DFT results

With r²SCAN+rVV10 with HSE06 band edges, we obtain for Mg on In's site in SrIn2S4 (Fddd) (site 32h at 0.09 0 0.95) (remark: further charges may be stable) a 0–0 transition energy for electron capture starting from charge state 0 of 2.47 eV, a Franck-Condon shift d_FC for capture of an electron by a center of charge 0 of 0.77 eV, a mean phonon energy ħω for electron capture at q = 0 of 25 meV, a S (Huang–Rhys, lower bound) for e⁻ capture at q = 0 of 30.5, a classical barrier for nonradiative electron capture in the 0 charge state of 0.93 eV and a photoluminescence peak energy for radiative recombination of a conduction-band electron with the defect in charge state 0 of 1.70 eV.

Calculations on monoclinic BaBi2Pd2 (P21/m) with hybrid DFT (HSE06) yield a calculated electronic band gap of 0.00 eV.

Calculations on Sc2Co5InSi2 (P4/mbm) with DFT (r2SCAN) yield a scandium 3d occupation number per atom of 1.9, a DOS-weighted average of E − E_F over occupied Sc 3d states of -2.16 eV, a cobalt 3d occupation number per atom of 8.0, a DOS-weighted average of E − E_F over occupied Co 3d states of -1.99 eV, an indium 5s occupation number per atom of 1.2 and a DOS-weighted average of E − E_F over occupied In 5s states of -6.41 eV.

With HSE06 + SOC, we obtain for conduction-band electrons in tetragonal CdCu2O4 (I41/amd) a S (300 K, doping 1e+18 cm⁻³) of -643 μV K⁻¹, a S (300 K, doping 1e+19 cm⁻³) of -445 μV K⁻¹, a S (300 K, doping 1e+20 cm⁻³) of -245 μV K⁻¹ and a S (300 K, doping 1e+21 cm⁻³) of -76 μV K⁻¹.